With r²SCAN+rVV10 with HSE06 band edges, we obtain for a tetragonal Nb5Si3 (100) contact to tetragonal Cu2ZnGeS4 (001) (remark: this method failed a lab check: a barrier's change between two metals on one substrate) a ΦBn of 1.12 eV and a ΦBp of 0.54 eV.
With r²SCAN with HSE06 band edges, we obtain for Ni2In on Cd2SeTe(001) (remark: this method failed its lab check) a ΦBn of 0.04 eV and a ΦBp of 1.06 eV.